{"compound": "Ga2B3P5", "space_group": "Imm2", "system": "Si substituting for P (next to 1 B), 1 in 15", "method": "HSE", "theoretical gap between filled and empty levels [eV]": 0.000}
{"compound": "CdMnSe₂", "space_group": "No. 25", "method": "HSE", "remark": "not the ground state; without LO-TO splitting", "highest zone-center phonon frequency [cm⁻¹]": 235}
{"compound": "TaVMn2", "space_group": "Pmma", "method": "r²SCAN", "interband ε2 (3 eV)": 25, "interband ε2 (5 eV)": 14}
{"compound": "Zr₂PdGe₂", "space_group": "No. 127", "method": "r²SCAN", "formation energy [eV per atom]": -0.8}
{"compound": "Ca2Zn7Al", "space_group": "P-4m2", "method": "r²SCAN", "shear modulus [GPa]": 24, "Young's modulus [GPa]": 65}
{"compound": "FrRb₂Ga₉", "space_group": "No. 119", "method": "r²SCAN", "nearest neighbours (Ga–Ga) [Å]": 2.45, "nearest neighbours (Fr–Ga) [Å]": 3.69, "nearest neighbours (Rb–Rb) [Å]": 3.69}
{"compound": "HfPd₈Sn₂", "space_group": "No. 12", "method": "r²SCAN", "permittivity at 633 nm (ε1)": 0.70, "permittivity at 633 nm (ε2)": 20}
{"compound": "LiRaFeF₆", "space_group": "No. 149", "system": "(112̄0)-oriented surface, slab thickness = 10.6 Å", "method": "HSE", "surface ionization energy [eV]": 9.1}
{"compound": "Re2RuZn2P3", "space_group": "Pm", "method": "r2SCAN+rVV10", "formation energy [eV per atom]": -0.2}
{"compound": "CoRh4Pt", "space_group": "P4/mmm", "method": "r²SCAN", "absorption of a small sphere in water (400 to 700 nm) [μm²/μm³]": 8.1, "absorption of a small sphere in water (700 to 1350 nm) [μm²/μm³]": 1.7}
{"compound": "BaPdPtBi₂", "space_group": "No. 11", "method": "r2SCAN+rVV10", "reflectance (450 nm) [%]": 39, "reflectance (550 nm) [%]": 42, "reflectance (633 nm) [%]": 49, "reflectance (650 nm) [%]": 50}
{"compound": "Mg₂TiIr₅B₂", "space_group": "No. 127", "method": "r2SCAN + spin-orbit coupling", "remark": "The undoped crystal's own electrons and holes change the coefficient by 10 μV/K or more up to 10²¹ per cm³ at 300 K, up to 10²¹ at 600 K and up to 10²¹ at 900 K, and the second set's often at heavier doping and lower temperature too. Those values hang on the overlap, and on giving electrons and holes the same relaxation time. r2SCAN can close a real gap", "undoped conductivity over relaxation time (300 K) [×10¹⁸ per Ω m s]": 200, "undoped conductivity over relaxation time (600 K) [×10¹⁸ per Ω m s]": 200, "undoped conductivity over relaxation time (900 K) [×10¹⁸ per Ω m s]": 200}
{"compound": "NaVH₃BP₂O₁₀", "space_group": "No. 15", "method": "r2SCAN+U shifted to the HSE06 gap", "onset of direct absorption at 1 per μm [eV]": 4.82, "theoretical onset above band gap [eV]": 1.34, "onset of direct absorption at 10 per μm [eV]": 5.48, "direct absorption at 589 nm [per μm]": 0.00, "efficiency of an ideal solar cell 0.5 μm thick by direct absorption [%]": 0.0}
{"compound": "ordered Hf₀.₇₅Zr₀.₂₅O₂", "space_group": "No. 10", "method": "r²SCAN", "formation energy [eV per atom]": -3.9}
{"compound": "Ni2In", "space_group": "Pnma", "method": "r²SCAN", "density of states within about 0.4 eV of the Fermi level [states/eV per atom]": 0.738}
{"compound": "ZnO (zinc(II) oxide)", "system": "pair made of Sn on the Zn site and N on the O site", "method": "HSE", "remark": "shallow levels aren't counted", "only stable charge [e]": 1}